First-principles data

HSE06 with spin–orbit coupling predicts that rhombohedral Pt₂S₃ in R3̄m has an undoped Seebeck coefficient α at 300 K (scattering rate ∝ DOS) of 2 uV/K, an undoped Seebeck coefficient α at 600 K (scattering rate ∝ DOS) of 4 uV/K and an undoped Seebeck coefficient α at 900 K (scattering rate ∝ DOS) of 5 uV/K.
HSE06 with spin–orbit coupling gives Cu2MgSnTe4 in I-42m an undoped Seebeck coefficient α at 600 K (scattering rate ∝ DOS) of -291 uV/K and an undoped Seebeck coefficient α at 900 K (scattering rate ∝ DOS) of -141 uV/K.